r2SCAN meta-GGA gives the (010) face of LiBH3 (space group No. 12) a surface formation energy of 0.2 J/m^2.
r2SCAN meta-GGA predicts that the (10-11) face of PZT 75/25 (space group No. 160) has a surface formation energy of 1.0 J/m^2.
r2SCAN meta-GGA gives the (021) face of CaAg2Bi2 (space group No. 63) a surface formation energy of 0.6 J/m^2.
DFT (PBEsol) gives the (110) surface of IrPt4Ni5 (space group P4/mmm) (7.6 Å film) a surface formation energy of 2.6 J/m^2.
SevenNet-0 (machine-learned potential) predicts that the (10-10) face of alpha-lithium iodate (14.0 Å slab) has a surface formation energy of 0.4 J/m^2.
r2SCAN meta-GGA gives the (001) face of ThHg6 (space group No. 123) a surface formation energy of 0.5 J/m^2.
r2SCAN meta-GGA predicts that the (321) surface of A15 V3Sb (space group Pm-3n) has a surface formation energy of 2.3 J/m^2.
r2SCAN meta-GGA predicts that the (110) face of LiCa2YHf3ZrO12 (space group No. 76) has a surface formation energy of 1.4 J/m^2.